Computed values

r2SCAN+U predicts that tetragonal GdVO4 (gadolinium orthovanadate) (I41/amd, tetragonal) has a phonon mean free path at 50% cumulative lattice thermal conductivity at 300 K (BTE, r2SCAN+U) of 38.9 nm and a relative weight of four-phonon processes in the scattering of heat-conducting phonons at 300 K (r2SCAN+U Boltzmann transport) of 7.0 %.